- SrSeO3 (P21/m), Ba on Sr's site, in the growth that favours it most: r2SCAN with HSE06 band edges (remark: further charges may be stable) formation energy with the Fermi level at midgap 0.29 eV
- monoclinic Ag3BiCd2O6 (No. 12), Ag-on-Cd antisite (Ag_{Cd}), in equilibrium with the phases into which the crystal would decompose: r2SCAN with HSE06 band edges formation energy with the Fermi level at midgap 0.64 eV
- orthorhombic K2AgSbS4 (No. 34), Si incorporated on the Sb sublattice (Si_{Sb}), in the growth that favours it most: r2SCAN+rVV10 with HSE06 band edges (remark: further charges may be stable) formation energy with the Fermi level at midgap 0.17 eV
- triclinic BaCa2Si3O9 (No. 2), La incorporated on the Ca sublattice (La_{Ca}), site 2i at 0.27 0.22 0.49, in the growth that favours it most: r2SCAN with HSE06 band edges (remark: further charges may be stable) formation energy with the Fermi level at midgap -0.76 eV
- monoclinic La2ZnTiO6 (No. 14), La-site vacancy (V_{La}), in the growth that favours it most: r2SCAN with HSE06 band edges (remark: further charges may be stable) formation energy with the Fermi level at midgap 0.63 eV
- monoclinic CdSiAsP (No. 9), Cd-site vacancy (V_{Cd}), in the growth that favours it most: r2SCAN with HSE06 band edges formation energy with the Fermi level at midgap 1.34 eV
- hexagonal Sr3GaN3 (No. 176), Li incorporated on the Sr sublattice (Li_{Sr}), in the growth that favours it most: r2SCAN with HSE06 band edges formation energy with the Fermi level at midgap 2.43 eV
- Ge5Si11 (Cm), As on Ge's site, site 2a at 0.87 0 0.06, in the growth that favours it most: r2SCAN with HSE06 band edges formation energy with the Fermi level at midgap 0.45 eV
- rhombohedral CsPrS2 (No. 166), P incorporated on the S sublattice (P_{S}), in the growth that favours it most: r2SCAN+rVV10 with HSE06 band edges (remark: further charges may be stable) formation energy with the Fermi level at midgap 1.48 eV
- Mg6ZrO8 (Fm-3m), interstitial Mg, in the growth that favours it most: r2SCAN with HSE06 band edges (remark: further charges may be stable; The perfect crystal gains by a distortion that a defect or a carrier set off in another calculation, so it is probably unstable at 0 K, and these numbers are for the undistorted form) formation energy with the Fermi level at midgap -3.73 eV
- monoclinic BaBi2O4 (No. 12), N incorporated on the O sublattice (N_{O}), site 4i at 0.08 0 0.17, in the growth that favours it most: r2SCAN+rVV10 with HSE06 band edges formation energy with the Fermi level at midgap 2.98 eV
- tetragonal In2GeSe (No. 122), B incorporated on the Ge sublattice (B_{Ge}), in the growth that favours it most: r2SCAN+rVV10 with HSE06 band edges formation energy with the Fermi level at midgap 1.74 eV
- tetragonal Hf3Ni4Bi4 (No. 121), Bi-site vacancy (V_{Bi}), site 4e at 0 0 0.27, in the growth that favours it most: r2SCAN with HSE06 band edges (remark: further charges may be stable) formation energy with the Fermi level at midgap 4.27 eV
- triclinic Ba3Al4O9 (No. 2), Al-site vacancy (V_{Al}), site 2i at 0.41 0.18 0.81, in the growth that favours it most: r2SCAN with HSE06 band edges (remark: further charges may be stable) formation energy with the Fermi level at midgap 3.56 eV
- tetragonal Li2TaNbO6 (No. 99), O-site vacancy (V_{O}), site 1a at 0 0 0.71, in the growth that favours it most: r2SCAN with HSE06 band edges (remark: further charges may be stable; The perfect crystal gains by a distortion that a defect or a carrier set off in another calculation, so it is probably unstable at 0 K, and these numbers are for the undistorted form) formation energy with the Fermi level at midgap -2.01 eV
- ZrF4 (P21/c), interstitial Li, in the growth that favours it most: r2SCAN with HSE06 band edges (remark: further charges may be stable) formation energy with the Fermi level at midgap -2.67 eV